Computed values

half-Heusler LiInGe (F-43m) by DFT (r2SCAN) => conventional cell volume (Z = 4) 252.2 Å³